ordered W0.5Mo0.5 (Fd-3m), W 4f7/2 by HSE06 hybrid DFT → binding energy relative to the Fermi level 31.19 eV
Rh4Zn2GaGe (P4/mmm), Ga 2p, reference: gallium, in space group 64 by r2SCAN meta-GGA → binding energy relative to the Fermi level 1116.61 eV, XPS binding energy shift 0.21 eV, initial-state core-level shift -0.16 eV, core-hole screening contribution to the binding energy shift 0.38 eV
Ba4NiRh2Zn (P-6m2), Zn 2p, reference: zinc, in space group 194 by r2SCAN meta-GGA → binding energy relative to the Fermi level 1021.23 eV, XPS binding energy shift -0.57 eV, initial-state core-level shift -0.48 eV, core-hole screening contribution to the binding energy shift -0.09 eV
BaGaSn (P63/mmc), Ba 3d, reference: barium, in space group 229 by r2SCAN meta-GGA → binding energy relative to the Fermi level 779.94 eV, XPS binding energy shift -0.56 eV, initial-state core-level shift -0.93 eV, core-hole screening contribution to the binding energy shift 0.37 eV
D019 MoCo3 (P63/mmc), Co 2p core level, reference: CoTe2, in space group 164 by r2SCAN meta-GGA → binding energy relative to the Fermi level 778.31 eV, XPS binding energy shift 0.25 eV, initial-state core-level shift 0.63 eV, core-hole screening contribution to the binding energy shift -0.38 eV
hP12-tungsten diboride (P63/mmc), B 1s, reference: ZrB2, in space group 191 by r2SCAN meta-GGA → binding energy relative to the Fermi level 188.53 eV, XPS binding energy shift 0.63 eV, initial-state core-level shift 0.64 eV, core-hole screening contribution to the binding energy shift -0.01 eV
orthorhombic perovskite SrNbO3, Sr 3d5/2 by HSE06 hybrid DFT → binding energy relative to the Fermi level 133.88 eV
Y2IrPtSi4 (Amm2), Pt 4f7/2 core level by HSE06 hybrid DFT → binding energy relative to the Fermi level 71.61 eV